DFT results

BaHfAs$_2$ (#194) by PET-OMat-S (machine-learned potential) → E$_f$ -1.0 eV atom⁻¹